Calculated properties

compound; symmetry; theory; remark; result
NaCl-type GaN; -; HSE06+D3; -; "unit-cell volume (Z = 4) 72.64 Å³; volume per atom 9.080 Å³"
GaAlTe₃; Cm; DFT-HSE06; -; "unit-cell volume (10 atoms) 324.7 Å³; volume per atom 32.47 Å³"
Sr₂LaFeO₆; Fm3̄m; PBEsol+U; not the ground state; unit-cell volume (40 atoms) 556.4 Å³
La₂Ni₄Sb₂CN; C2/m; r²SCAN+rVV10; -; unit-cell volume (20 atoms) 328.0 Å³
Ti₃Mo₂Cu; P4/mmm; optPBE-vdW; -; "unit-cell volume 93.84 Å³; number of atoms in the cell 6; volume per atom 15.64 Å³"
hafnon (HfSiO₄); -; DFT-HSE06; -; "unit-cell volume (24 atoms) 259.0 Å³; volume per atom 10.79 Å³"
Tl₂TaCl₆; P3̄m1; PET-OMat-S (machine-learned potential); -; "unit-cell volume 278.9 Å³; number of atoms in the cell 9"
MgZrPd₂; Fm3̄m; TM; -; unit-cell volume (16 atoms) 273.7 Å³